According to r²SCAN+U, Sn$_2$Fe$_3$Ni$_3$Li$_4$O$_{16}$ (Cm) has an electrons per atom (filled shells, Ni 3d) of 8.0, a band centre from the valence band top (filled shells, Ni 3d) of -4.03 eV, an electrons per atom (filled shells, Fe 3d) of 5.6, a band centre from the valence band top (filled shells, Fe 3d) of -6.13 eV, an electrons per atom (filled shells, Sn 5s) of 0.6 and a band centre from the valence band top (filled shells, Sn 5s) of -7.09 eV.
At the r²SCAN+rVV10 level, the TiAl(101)/Ge$_4$As$_2$Te$_7$(0001) interface (remark: this method failed a lab check: work of separation) shows a work of separation of 1.25 J/m².
According to r2SCAN meta-GGA, GaZn$_{11}$Y (C2/m) has an absorption of a small sphere in water (400 to 700 nm) of 7.3 μm²/μm³ and an absorption of a small sphere in water (700 to 1350 nm) of 3.2 μm²/μm³.
At the r²SCAN+rVV10 level, alpha-BeBr$_2$ shows a hole mass (along a) of 2.2 m_e, a hole mass (along c) of 2.4 m_e and a hole mass (along b) of 14 m_e.
At the r2SCAN meta-GGA level, W5Si3 (I4/mcm) shows a highest mode slope of 3.3 cm-1/GPa, a highest mode Gruneisen parameter of 2.01, a least Gruneisen parameter of modes from 50 cm-1 of 1.47 and a bulk modulus of 287 GPa.
According to r2SCAN meta-GGA, LaSiF7 (P21/m) has a density of 4.13 g/cm³.
According to r²SCAN with HSE06 band edges, O vacancy in Bi2O3 (P21/c) (site 4e at 0.22 0.56 0.57, in the growth that favours it most) has a formation energy with Fermi level in mid gap of 0.55 eV.
At the r²SCAN+rVV10 level, Sb$_2$TeSe$_2$ (R$\bar{3}$m) shows an energy above hull of 47 meV/atom, a cohesive energy of 2.89 eV/atom, a density of 6.07 g/cm³ and a formation energy with spin-orbit coupling of -0.184 eV/atom.
At the r2SCAN meta-GGA level, SnScCuS$_3$ (P2$_1$/m) shows an electrons per atom (filled shells, Cu 3d) of 9.7, a band centre from the valence band top (filled shells, Cu 3d) of -2.33 eV, an electrons per atom (filled shells, Sc 3d) of 1.7, an electrons per atom (filled shells, Sn 5s) of 1.9, a band centre from the valence band top (filled shells, Sn 5s) of -5.91 eV and an electrons per atom (filled shells, Sn 5p) of 1.5.
According to r²SCAN+rVV10 with HSE06 band edges, the La$_2$Zr$_2$O$_7$(110)/TiO$_2$(100) (P4$_2$/mnm) heterojunction has a valence offset (film less substrate) of -0.148 eV and a conduction offset (film less substrate) of 2.02 eV.
According to r²SCAN with HSE06 band edges, the point defect La$_{Ca}$ in C$_2$CaO$_6$Sr (#26) (in the growth environment that most promotes this defect) (remark: further charges may be stable) has a formation energy with Fermi level at valence band top (charge +1) of -2.72 eV, a formation energy with Fermi level at valence band top (charge 0) of 2.35 eV and a formation energy with Fermi level at valence band top (charge -1) of 7.39 eV.
At the r2SCAN meta-GGA level, Ta6Nb5Au (Immm) shows a mean Bader basin volume (Ta) of 18.1 Å³, a mean Bader basin volume (Nb) of 16.7 Å³ and a mean Bader basin volume (Au) of 22.7 Å³.
At the r2SCAN meta-GGA level, Sr3Hf2O7 (Ccce) shows a calculated least direct gap of 4.82 eV and a calculated band gap with spin-orbit coupling of 4.75 eV.
At the r²SCAN+U level, YCoMnO5 (P-1) shows a volume of 12 Å³/atom.
According to r2SCAN meta-GGA, a crystalline Mo$_3$ScN$_4$/a-Al$_2$O$_3$ stack, interfacial oxygen 7 nm⁻² (remark: a learned potential made the glass) has a work function of the parted electrode of 5.155 eV.
According to r2SCAN meta-GGA, BeLiRbF$_4$ (P6$_3$) has an energy above hull of 0.0 meV/atom, a cohesive energy of 4.71 eV/atom and a density of 2.93 g/cm³.
At the r²SCAN+rVV10 level, PdTe$_2$ (Cmce) shows a reflectance (450 nm) of 63 %, a reflectance (550 nm) of 68 %, a reflectance (633 nm) of 66 % and a reflectance (650 nm) of 65 %.
At the r2SCAN meta-GGA level, GaLaSe$_2$ (Pmn2$_1$) shows a lowest optical phonon at the zone centre (negative if imaginary) of 46.22 cm⁻¹.
According to r2SCAN meta-GGA, Sn$_4$Ag$_3$PdSr$_2$ (P$\bar{4}$m2) has a density of 7.17 g/cm³.
At the r2SCAN meta-GGA level, InMnTa$_6$ (Pm$\bar{3}$) shows a states at the Fermi level of 0.62 per eV per atom.
According to r²SCAN shifted to the HSE06 gap, Gd2Ge2O7 (P1) has a refractive index at 589 nm (at 32° from c) of 1.90, a refractive index at 589 nm (at 25° from a) of 1.90 and a refractive index at 589 nm (at 40° from b) of 1.92.
At the r2SCAN meta-GGA level, In$_3$RbO$_5$ (Pnma) shows a bulk modulus of 85 GPa.
According to r2SCAN meta-GGA, ZrBi$_2$CaO$_6$ (R3) has a highest polar longitudinal frequency of 649 cm-1.
At the r2SCAN meta-GGA level, CuSr$_2$Si (P2$_1$/m) (remark: the magnetic order is undecided) shows a largest atomic moment of 0.04 μB, a magnetisation of 0.04 T and a size of the spin polarisation at Fermi level of 18 %.
At the r²SCAN+rVV10 level, LaW2As5 (P-1) shows a formation energy of -0.5 eV/atom.
At the r2SCAN meta-GGA level, SrMgPt2Zn (I-4m2) shows a reflectance (450 nm) of 52 %, a reflectance (550 nm) of 53 %, a reflectance (633 nm) of 48 % and a reflectance (650 nm) of 47 %.
At the the study of doping limits (r²SCAN, against HSE06's band edges) level, ZnBeP$_4$ (P2$_1$/c) shows a p-type doping limit above the valence-band top of -0.49 eV and a n-type doping limit below the conduction-band bottom of -0.62 eV.
At the HSE06 hybrid DFT level, ZnSn(BO3)2 (R-3) shows a calculated band gap of 5.1 eV.
According to r²SCAN + spin-orbit coupling, In$_2$MnTeO$_8$ (Cmmm) has an orbital moments (spins along [1 −0.07 0], Mn) of -0.022 μB.
According to PBE0+SOC, Al$_5$In$_2$As$_4$P$_3$ (R3m) (+1% (0001) biaxial strain, out-of-plane dimension fixed) has a calculated smallest direct gap of 2.390 eV.
At the r2SCAN meta-GGA level, OsLa$_2$KO$_6$ (P2$_1$/c) shows an electrons per atom (filled shells, Os 5d) of 5.2, a band centre from the valence band top (filled shells, Os 5d) of -4.18 eV, an electrons per atom (filled shells, O 2p) of 4.8 and a band centre from the valence band top (filled shells, O 2p) of -3.20 eV.
At the r2SCAN meta-GGA level, MgCsPO$_4$ (Pnma) shows an energy above hull of 0.0 meV/atom, a cohesive energy of 5.18 eV/atom and a density of 3.49 g/cm³.